Computed values

Task: estimate the PBEsol+DMFT result for B2 CoGa (uniaxial strain ε = +2% along [001]).
Answer: electronic heat capacity coefficient γ 4.818 mJ/(mol K²)

Q: What does r²SCAN give for Ag5CuF6 [#2]?
A: The energy above hull is 70 meV/atom, the cohesive energy is 3.15 eV/atom, the states at Fermi level is 0.20 per eV per atom, the unenhanced Sommerfeld coefficient is 5.6 mJ/(mol K²) and the density is 7.14 g/cm³.